Formula & Symmetry & Case & Theory & Result \\
\hline
HgZnCoF6 & P-31c, No. 163 & - & r2SCAN+U & per-atom electron population of the occupied F(2p) states 5.7; occupied F 2p band center relative to the valence band maximum -3.91 eV \\
InGa3As4 & P-43m, No. 215 & arsenic vacancy (V_As), in the growth that favours it most & r2SCAN+rVV10 with HSE06 band edges & ΔHf (EF = E_VBM + Eg/2) 2.42 eV \\
K2CeCu2Se4 & C2/m, No. 12 & - & r2SCAN+rVV10 & hole effective mass along [010] 0.45 mₑ; a-axis hole effective mass 15 mₑ \\
K2HgO2 (101) (I4/mmm) covered by potassium bismuthide (10-11) (P6_3/mmc) & - & - & r2SCAN+rVV10 with HSE06 band edges & VBO (film relative to the substrate) 3.12 eV \\